Simulation summary

We ran non-SCC DFTB (tight binding) on C₂Si₃ (No. 8) and found that its unit cell volume (20 atoms) is 277.9 Å³.
When vacancy-ordered double perovskite Cs2TeCl6 (Fm-3m) is calculated with SevenNet-l3i5 (machine-learned potential), the unit cell volume (Z = 4) is 1266 Å³.
We ran r2SCAN+U on Sc2GaTiO6 (P31m) and found that its unit cell volume (30 atoms) is 331.5 Å³.
When ScAlN₂ (No. 166) is calculated with GGA-PBEsol, the unit cell volume (hexagonal axes, 12 atoms) is 116.9 Å³.
When Ta₄CoSi (No. 97) is calculated with GAM, the unit cell volume is 187.5 Å³ and the number of formula units Z is 2.
When ThCoAl (No. 189) is calculated with r²SCAN, the unit cell volume is 169.0 Å³, the number of atoms in the cell is 9 and the volume per atom is 18.78 Å³.
We ran r²SCAN on Mg2InGa (P4/mmm) and found that its unit cell volume is 82.48 Å³ and its number of formula units Z is 1.
When PbBi (P4/mmm) is calculated with PET-OMAD-S (machine-learned potential), the unit cell volume (Z = 1) is 60.41 Å³.
When W6CoMn2Ni3 (P4mm) is calculated with PET-OMat-S (machine-learned potential), the unit cell volume is 163.2 Å³ and the number of formula units Z is 1.
When NaAgSc₂Se₄ (No. 123) is calculated with GGA-PBE, the unit cell volume is 173.9 Å³ and the number of formula units Z is 1.
When Co₂AgCu (No. 8) is calculated with EAM (force field), the unit cell volume (8 atoms) is 104.8 Å³ and the volume per atom is 13.10 Å³.
We ran r2SCAN+U+rVV10 on Na₂Mn₃I₈ (No. 166) and found that its unit cell volume (hexagonal axes) is 1379 Å³, its number of formula units Z is 3 and its volume per atom is 35.37 Å³.
We ran r²SCAN on strontium digallide (No. 141) and found that its unit cell volume (12 atoms) is 301.6 Å³.
When Ti₂Cu₄Zn (No. 166) is calculated with r²SCAN, the unit cell volume (hexagonal axes, Z = 3) is 277.6 Å³.
When LaMgRhSn₂ (No. 129) is calculated with r²SCAN, the unit cell volume is 242.4 Å³, the number of atoms in the cell is 10 and the volume per atom is 24.24 Å³.
We ran r²SCAN on HfFe₄Si₂ (No. 58) and found that its unit cell volume (14 atoms) is 181.7 Å³ and its volume per atom is 12.98 Å³.
We ran r²SCAN on LiTaPtZn (No. 216) and found that its unit cell volume is 231.4 Å³ and its number of atoms in the cell is 16.
When SiSn (No. 186) is calculated with MACE-MPA-0 (machine-learned potential), the unit cell volume is 109.5 Å³, the number of atoms in the cell is 4 and the volume per atom is 27.37 Å³.
When Cd3SSe2 (P3m1) is calculated with SevenNet-l3i5+D3(BJ) (machine-learned potential), the unit cell volume is 331.0 Å³ and the number of atoms in the cell is 12.
We ran r2SCAN+U on lithium indium oxide (No. 166) and found that its unit cell volume (hexagonal axes, Z = 3) is 130.7 Å³.
We ran r²SCAN on SrZn (No. 62) and found that its unit cell volume is 251.3 Å³ and its number of formula units Z is 4.
When MgHg₃S₂Te₂ (No. 160) is calculated with PET-MAD-S 1.6 (machine-learned potential), the unit cell volume (hexagonal axes, 24 atoms) is 724.7 Å³.
When CaMg4Ag2 (P42/mnm) is calculated with r²SCAN, the unit cell volume is 318.1 Å³ and the number of formula units Z is 2.
When chromium(II) oxide (No. 131) is calculated with GGA-PBEsol (remark: not the ground state), the unit cell volume (Z = 2) is 44.67 Å³.